[r2SCAN+U] monoclinic Cu2MgMn4(PO4)6 (space group C2, no. 5): first-neighbor distance r(P–O) = 1.50 angstrom, first-neighbor distance r(Mn–O) = 1.86 angstrom, first-neighbor distance r(Cu–O) = 1.91 angstrom, first-neighbor distance r(Mg–O) = 1.99 angstrom
[r²SCAN] monoclinic Ta5NbC6 (space group C2/m, no. 12): L* (CIELAB colour) = 79, color coordinate a* = 1, CIELAB b* = 27, CIELAB chroma C* = 27
[r²SCAN] monoclinic Na2CrZr2S6 (space group C2/m, no. 12): formation energy from the elements = -1.6 eV per atom
[HSE06] KPbBi (space group Imm2): theoretical energy gap = 0.0 eV
[HSE06] tetragonal BeCu2SiS4 (space group I-42m, no. 121), +1% biaxial strain in the (100) plane: theoretical energy gap = 2.8 eV
[LDA] orthorhombic ordered Cd0.5Zn0.5Te (space group Pna2_1, no. 33), -3.6% uniaxial strain along [001]: theoretical energy gap = 0.8 eV
[HSE06] tetragonal MgSc2Sn (space group P4/mmm, no. 123): theoretical energy gap = 0.0 eV
[r²SCAN] hexagonal potassium plumbate (space group P6_3/mcm, no. 193): B/G = 2.05, longitudinal sound velocity v_L = 4.46 km/s, sound velocity v_T (shear mode) = 2.43 km/s, average speed of sound = 2.71 km/s, Θ_D = 319 K, amorphous limit of the lattice thermal conductivity = 0.81 W/(m K)
[r2SCAN+rVV10] CH3O3PSn (space group P21/c): effective electron mass at 2° to the a direction = 0.76 m_e, effective electron mass at 2° to the ab-plane normal = 0.88 m_e, electron effective mass along [010] = 1.5 m_e
[r2SCAN with spin–orbit coupling] triclinic PbC4NH5S2 (space group P-1, no. 2), CB electrons: (PF/τ)_max (300 K) = 12 ×10¹⁰ W/(m K² s), (PF/τ)_max (600 K) = 18 ×10¹⁰ W/(m K² s), (PF/τ)_max (900 K) = 17 ×10¹⁰ W/(m K² s)
[r²SCAN] monoclinic ordered Sr0.7Ca0.3 (space group C2/m, no. 12) (remark: metallic, and in good metals electrons carry most of the heat): B/G = 1.66, longitudinal sound velocity v_L = 3.28 km/s, sound velocity v_T (shear mode) = 1.89 km/s, average speed of sound = 2.10 km/s, Θ_D = 168 K, amorphous limit of the lattice thermal conductivity = 0.28 W/(m K)
[r2SCAN+rVV10] trigonal CsLiOsCl6 (space group P312, no. 149): electron effective mass m_n* (density of states) = 6.2 m_e, effective density of states in the conduction band at 300 K = 3.9e+20 per cm³, ΔE to next CB (same spin) = 0.01 eV, separation between the spin-up and spin-down conduction band minima = 1.93 eV, hole effective mass m_h* = 11 m_e, m*_DOS,h = 7.1 m_e
[r²SCAN] spinel HgAl2S4: density = 4.64 g cm⁻³, ΔE vs. competing phases = 20 meV per atom, atomisation energy per atom = 3.74 eV per atom [lab value: density 4.68 g/cm³ (spinel, metastable high-pressure phase, X-ray density)]
[r²SCAN] cubic LaTa4O12 (space group Im-3m, no. 229): V_zz at the La nucleus = 0.00 ×10²¹ V/m², V_zz at the Ta nucleus = -17.2 ×10²¹ V/m², Ta quadrupolar asymmetry parameter η_Q = 0.00, magnitude of the Ta quadrupole coupling constant = 1315 MHz, maximum tantalum nuclear quadrupole resonance (NQR) frequency = 282 MHz, V_zz at the O nucleus = -0.88 ×10²¹ V/m²
[r²SCAN] tetragonal Hf8Rh3Ag (space group P4/mmm, no. 123): imaginary part of the interband dielectric function at 0.5 eV = 63, imaginary part of the interband dielectric function at 0.75 eV = 44, imaginary part of the interband dielectric function at 1 eV = 30, imaginary part of the interband dielectric function at 1.25 eV = 23, imaginary part of the interband dielectric function at 1.5 eV = 25, imaginary part of the interband dielectric function at 2 eV = 20
[r2SCAN with spin–orbit coupling] rhombohedral AlGeS (space group R-3m, no. 166), valence-band holes (remark: The undoped crystal's own electrons and holes change the coefficient by 10 μV/K or more up to 10¹⁸ per cm³ at 600 K and up to 10¹⁹ at 900 K, and the second set's often at heavier doping and lower temperature too. Those values hang on the gap, and on giving electrons and holes the same relaxation time. r2SCAN usually makes a gap too narrow. HSE06 gives these bands a gap of 0.78 eV): 900 K Seebeck coefficient when doped to 1e+18 carriers per cubic centimeter = 54 μV/K, 900 K Seebeck coefficient when doped to 1e+19 carriers per cubic centimeter = 235 μV/K, 900 K Seebeck coefficient when doped to 1e+20 carriers per cubic centimeter = 182 μV/K
[r2SCAN+rVV10] orthorhombic BaLaCuSe2S (space group Cmcm, no. 63): m_e* along a = 0.39 m_e, electron effective mass along [010] = 0.68 m_e, effective electron mass in the c direction = 0.94 m_e
[r²SCAN] orthorhombic NaBa2TcN4 (space group Pmmn, no. 59): V_zz at the Na nucleus = -0.82 ×10²¹ V/m², Na quadrupolar asymmetry parameter η_Q = 0.84, magnitude of the Na quadrupole coupling constant = 2.06 MHz, maximum sodium nuclear quadrupole resonance (NQR) frequency = 1.14 MHz, V_zz at the Ba nucleus = 12.1 ×10²¹ V/m², Ba quadrupolar asymmetry parameter η_Q = 0.82
[r²SCAN] Ti3Ni (space group Pm-3n): average spin moment per Ti atom including induced moments = 0.41 μB
[r2SCAN with HSE06 band edges] trigonal CsSb(PO4)2 (space group P-3, no. 147), Sb-site Si, in the growth that favours it most (remark: further charges may be stable): defect formation energy of the 0 charge state for E_F at the valence band edge = 1.18 eV, defect formation energy of the -1 charge state for E_F at the valence band edge = 3.45 eV
[r²SCAN] NbW (space group Fd-3m): spectral reflectance R(λ) at 450 nm = 54 %, spectral reflectance R(λ) at 550 nm = 56 %, spectral reflectance R(λ) at 633 nm = 58 %, spectral reflectance R(λ) at 650 nm = 59 %
[r²SCAN] orthorhombic Sc3PdGaAl2Ge2 (space group Amm2, no. 38): ε′(633 nm) = 8.3, imaginary part of the dielectric function at 633 nm = 22
[r²SCAN] Y2Mo4Al3C3 (space group C2/c): average QTAIM atomic volume of Y = 14.4 Å3, average QTAIM atomic volume of Mo = 16.3 Å3, average QTAIM atomic volume of Al = 17.8 Å3, average QTAIM atomic volume of C = 11.0 Å3
[r2SCAN+rVV10] monoclinic Ba2Sn3Bi2 (space group C2/m, no. 12): bulk modulus = 34 GPa
[r²SCAN] rhombohedral GdCo3 (space group R-3m, no. 166): d ln μ/d ln V of the magnetic moment μ = 0.43, K = 117 GPa
[r2SCAN with HSE06 band edges] CaMgSi (space group Pnma), Mg vacancy, in the growth that favours it most: defect formation energy of the 0 charge state for E_F at the valence band edge = 1.60 eV, defect formation energy of the -1 charge state for E_F at the valence band edge = 1.61 eV, defect formation energy of the -2 charge state for E_F at the valence band edge = 1.63 eV
[r²SCAN] cubic Co7Pt (space group Fm-3m, no. 225): magnetic moment per atom = 1.7 μ_B/atom
[r2SCAN+rVV10 shifted to the HSE06 gap] monoclinic Na3La2NpTe6 (space group C2/m, no. 12): theoretical E_onset − E_g = 0.25 eV, photon energy hν at the 10 per micron onset of direct absorption = 2.55 eV, direct optical absorption coefficient α at λ = 589 nm = 1.7 per μm, theoretical maximum power conversion efficiency of a 0.5 μm thick solar cell from direct absorption = 19.5 %
[r²SCAN] orthorhombic La2Ir2Ag (space group Immm, no. 71): V_zz at the La nucleus = 9.55 ×10²¹ V/m², magnitude of the La quadrupole coupling constant = 47.6 MHz, maximum lanthanum nuclear quadrupole resonance (NQR) frequency = 10.0 MHz, V_zz at the Ag nucleus = 17.2 ×10²¹ V/m², Ag quadrupolar asymmetry parameter η_Q = 0.59
[r2SCAN+rVV10] RbHg2Br4 (space group P1): theoretical energy gap = 2.6 eV
[a photovoltaic cell's simulation (drift-diffusion, with G0W0's gap and AMSET on r2SCAN's bands)] monoclinic Mg2Cd2Te3Se (space group Cm, no. 8), light: lamp, lifetime: 1, gap: G0W0, bands: semilocal: η_cell under lamp irradiation = 8.7 %, open-circuit voltage under lamp illumination = 1.32 V, short-circuit current per unit incident power under lamp illumination = 80 mA/W, J–V curve fill factor under lamp irradiation = 82 %
[PBEsol+DMFT] spinel nickel germanate, +2% biaxial strain in the (001) plane: largest long-lived d-shell local moment in the paramagnetic state = 1.878 μB, largest instantaneous d-shell moment m_inst = 1.911 μB